GGA-PBEsol predicts that a dilute Fe solute in Hf6N (P-31m, #162) has a solution energy of Fe relative to its pure element of 1.01 eV, a dissolution energy of iron at saturation of 1.67 eV and a Fe impurity relaxation volume Ω_rel of 8.8 Å^3.